Computed values

We ran PET-MAD-S 1.6 (machine-learned potential) on rhombohedral TaSi6C3Ge4 [R3m] (remark: without LO-TO splitting) and found that its highest Γ-point phonon frequency is 807 cm⁻¹.
When tetragonal Mg6PtGa [I4/mmm] is calculated with r²SCAN, the energy width ΔE of the hyperbolic window is 0.00 eV and the absorptive part ε2 of the interband dielectric function averaged from 800 to 2500 nm is 56.
We ran r²SCAN on monoclinic CaAg2GeF8 [P2/m] and found that its 2p-projected electron count per F site in the occupied bands is 5.7 and its F 2p-band center vs. VBM (occupied states) is -4.44 eV.
When tetragonal BaSr3Ti4O12 [I4mm] is calculated with r²SCAN, the percent a-axis strain at 1% volumetric strain is 0.20 and the percent c-axis strain at 1% volumetric strain is 0.61.